DFT results

formula, space group, theory, volume-normalised absorption cross-section of a small spherical particle in water over 400–700 nm [μm²/μm³], volume-normalised absorption cross-section of a small spherical particle in water over 700–1350 nm [μm²/μm³]
Zr₃SnN₂, No. 194, r²SCAN, 16, 3.8
YCoRuB₂, No. 119, r²SCAN, 17, 7.1
YMg₃Pd, No. 11, r²SCAN, 22, 4.3
La₄AgAu₃, No. 6, r²SCAN, 28, 5.2